Computed values

formula	space group	functional	result
La3FeO7	#63	r2SCAN+U	La 5d PDOS at E_F (states/eV/La atom) 0.011; La 4f PDOS at E_F (states/eV/La atom) 0.018; Fe 3d PDOS at E_F (states/eV/Fe atom) 0.11; O 2p PDOS at E_F (states/eV/O atom) 0.29
RuPb	#221	sX-LDA	calculated band gap E_g 0.00 eV